| Compound | Space group | Theory | Remark | Ratio of bulk modulus to shear modulus | Longitudinal speed of sound [km/s] | Transverse elastic wave velocity v_t [km/s] | Debye sound velocity v_D [km/s] | Θ_D [K] | Amorphous limit of the lattice thermal conductivity [W/m-K] |
|---|---|---|---|---|---|---|---|---|---|
| cobalt distannide | No. 12 | r²SCAN | metallic, and in good metals electrons carry most of the heat | 1.94 | 3.54 | 1.96 | 2.18 | 238 | 0.56 |